Simulation summary

| Crystal | Space group | Functional | Result |
|---|---|---|---|
| ScCoP | P21/m | DFT (r2SCAN) | Co–P nearest-neighbor distance 2.26 Å; Sc–P nearest-neighbor distance 2.57 Å |
| Sb2TeS2 | No. 166 | hybrid DFT (HSE06) | calculated smallest valence-to-conduction band separation at the same k-point 1.26 eV |
| Rh14IrCu | Amm2 | DFT (r2SCAN) | total DOS at the Fermi energy calculated with SOC 1.41 per eV per atom; SOC-corrected cohesive energy 5.21 eV/atom |
| LaPTe | No. 62 | hybrid DFT (HSE06) | calculated E_gap with SO coupling 0.00 eV |
| PbCdSTe | No. 160 | PET-OMAD-S (machine-learned potential) | G_Hill 6.19 GPa; aggregate Young's modulus Y (VRH) 16.82 GPa; elastic constant C11 57.25 GPa; elastic constant C12 47.54 GPa; elastic constant C13 9.28 GPa; elastic constant C33 11.07 GPa |
| ZrTi4Mn | No. 12 | DFT (r2SCAN) | E_f 0.01 eV/atom |
| Hf2Ni | I4/mcm | PBEsol + spin-orbit coupling | Δ_SC 0.051 meV; London penetration depth λ_L 150 nm; coherence length in the superconducting state 460 nm; electronic specific heat coefficient γ including electron-phonon enhancement 6.8 mJ/(K² mol of formula units); spin-summed Fermi-level DOS 0.67 per eV per atom; ħω_p 1.6 eV |
| YNiIr2B2 | No. 65 | DFT (r2SCAN) | mean net atomic charge of Y from Bader analysis 1.79 e; mean net atomic charge of Ni from Bader analysis -0.05 e; mean net atomic charge of Ir from Bader analysis -0.76 e; mean net atomic charge of B from Bader analysis -0.12 e |